Computed values

* Sr2MgN2 [I4/mmm]: DFT-PBEsol (remark: doubtful: it relaxed to a cell whose proportions differ from the given one's by over 8%) unit-cell volume 197.4 Å³, number of atoms in the cell 10, volume per atom 19.74 Å³
* Ti2NbMo3 [R-3m]: mBEEF unit-cell volume (hexagonal axes) 304.5 Å³, number of atoms in the cell 18
* trigonal ZnSnS₂ [P3m1, No. 156]: r2SCAN+rVV10 unit-cell volume 91.20 Å³, number of atoms in the cell 4, volume per atom 22.80 Å³
* orthorhombic Co₂NiSi₆ [Immm, No. 71]: DFT-PBE unit-cell volume 234.1 Å³, number of atoms in the cell 18